Computed values

Calculations on amorphous La38Nb34Hf28 oxide with r2SCAN+rVV10 (remark: a learned potential made the glass) yield a mass density (ρ) of 6.519 g cm⁻³, a modulus of elasticity in tension of 93.625 GPa, a mean cation coordination number of 6.520, a bond length (mean) of 2.246 Å and a formation energy of -3.472 eV per atom.
Calculations on CoRb3H6 (Fm-3m) with hybrid DFT (HSE06) yield a cell volume per atom of 16 Å³ per atom.